Calculated properties

monoclinic MoTe2 (001) covered by rhombohedral SrSn2As2 (0001) | r²SCAN+rVV10 | ideal work of separation (W_sep): 0.338 J/m² | minimum distance across the interface d_min: 3.57 Å | interfacial contact potential: -0.988 eV
AgBiPdS3 in P212121, no. 19 | r2SCAN meta-GGA | bulk-to-shear modulus ratio: 2.58 | longitudinal sound velocity v_L: 2.87 km s⁻¹ | transverse wave speed c_T: 1.45 km s⁻¹ | v_m: 1.63 km s⁻¹ | Debye temperature: 173 K | minimal lattice thermal conductivity (k_min): 0.41 W/(m K)
cubic NiAl (110)/cubic Cs2SnCl6 (110) | r²SCAN+rVV10 with HSE06 band edges (remark: this method failed a lab check: a barrier's change between two metals on one substrate) | electron injection barrier: 0.14 eV | hole injection barrier: 3.78 eV
Na2LiWO3F3 in R3, no. 146 | r2SCAN meta-GGA | unit-cell edge length a: 5.308 Å | lattice parameter c: 15.06 Å | density: 4.634 g/cm^3 | average distance from each atom to its closest neighbor: 1.988 Å
CePdIn2 in Cmcm, no. 63 | r2SCAN meta-GGA | n(In 5s) per atom summed over filled states: 1.1 | band center ε_5s − E_F of occupied In states: -5.86 eV | n(In 5p) per atom summed over filled states: 2.1 | band center ε_5p − E_F of occupied In states: -2.57 eV
DyNiPtO4 in P-1, no. 2 | r²SCAN+U (remark: 4f moments left out) | highest magnetic moment on any atom: 0.99 μ_B | saturation magnetization: 0.00 T | FM stabilisation energy against the most favourable competing order: -61.5 meV per magnetic atom
MgCu4Al8 in I4/mmm | r2SCAN meta-GGA | EFG V_zz (Mg): -0.29 ×10²¹ V/m² | asymmetry parameter of the electric field gradient at Mg: 0.00 | magnitude of the Mg quadrupole coupling constant: 1.40 MHz | highest ν_NQR(Mg): 0.421 MHz | EFG V_zz (Cu): -2.02 ×10²¹ V/m² | asymmetry parameter of the electric field gradient at Cu: 0.20
ThSbTe in P4/nmm, no. 129 | r²SCAN+rVV10 | 400–700 nm absorption cross section per volume of a sphere in water in the small-particle limit: 9.1 μm²/μm³ | 700–1350 nm absorption cross section per volume of a sphere in water in the small-particle limit: 11 μm²/μm³
Sr2AgSn in P21/m, no. 11 | r2SCAN meta-GGA | cell volume per atom: 33.6 Å^3/atom
Y3InN in Pm-3m, no. 221 | r2SCAN meta-GGA | C11: 186 GPa | C12: 45.1 GPa | C44: 69.3 GPa
Mg3RhIr2Ga3 in P-62m, no. 189, 193Ir Mössbauer spectrum | r2SCAN meta-GGA | Ir Mössbauer isomer shift with respect to iridium metal: 0.28 mm/s
LiNiRuSi in F-43m, no. 216, (110) facet | r2SCAN meta-GGA | non-dissociative H2O adsorption energy with the r2SCAN functional: -0.67 eV
In3Sn in P4/mmm, no. 123 | r2SCAN meta-GGA | 400–700 nm absorption cross section per volume of a sphere in water in the small-particle limit: 4.2 μm²/μm³ | 700–1350 nm absorption cross section per volume of a sphere in water in the small-particle limit: 1.2 μm²/μm³
Rb4NaCr3Br12 in Im-3m, no. 229 | r²SCAN+U+rVV10 | N_3d(E_F) of Cr in states/(eV·Cr atom): 0.32 | N_4p(E_F) of Br in states/(eV·Br atom): 0.037
YRu2GeP in I4mm, neutral Ge vacancy, 25-atom cell, from the pure elements | HSE06 hybrid DFT (remark: doubtful: it includes the strain energy of another functional's geometry) | energy of formation: 4.31 eV
Pb(HF)2(AsF6)2 in P-1 | r²SCAN+rVV10 | calculated lowest direct energy gap with spin–orbit effects: 5.87 eV
Ba2HgO2Br2 in C2/m, -1.2% uniaxial strain along [001] | DFT (PBEsol) | static dielectric constant κ: 10.4
TiP/Si (110) contact | r2SCAN meta-GGA | specific interfacial energy: 1.37 J/m²
FeCo2GaN in P4/mmm | r2SCAN meta-GGA | magnetization M: 0.00 μB/atom
Na2SrBe2F8 in R-3m | r2SCAN meta-GGA | shortest Be–F bond length: 1.54 Å | shortest Na–F bond length: 2.34 Å | shortest Sr–F bond length: 2.46 Å
LaPd5Au2 in I4/mmm, no. 139 | r2SCAN meta-GGA | n(Au 5d) per atom summed over filled states: 9.7 | band center ε_5d − E_F of occupied Au states: -3.90 eV
Pb3Hg2SSe4 in R3m, no. 160 | DFT (PBEsol) | cell volume per atom: 33.3 Å^3/atom
MnRh2Te4 in Fd-3m, no. 227 | r²SCAN+rVV10 | electron DOS effective mass: 2.3 m_e | CB effective density of states at 300 K: 9e+19 per cm³ | energy offset of the next same-spin conduction band: 0.00 eV | hole effective mass m_p*: 3.5 m_e | hole density-of-states effective mass: 15 m_e | valence-band effective DOS at 300 K: 1.4e+21 per cm³
MgPbZnSe3 in P3m1, no. 156, constrained to the MgHgZnSe3 lattice | r2SCAN meta-GGA (remark: without LO-TO splitting) | highest Γ-point phonon frequency: 324 1/cm